Computed values

formula; space group; theory; result
C15 YFe2; Fd-3m; MACE-MPA-0 (a learned potential that was trained on PBE), at its own relaxed structure and not DFT's; "cell volume V 391.0 Å³; number of atoms in the cell 24"
V3GaC; Cmcm; DFT (r2SCAN); unit cell volume (Z = 4) 240.4 Å³
Pb18MnTiO22; I4; HSE06+D3; "conventional cell volume 1479 Å³; number of formula units Z 2"
PbCdF4; P4/mmm; DFT-PBEsol; "unit-cell volume 88.97 Å³; number of formula units Z 1"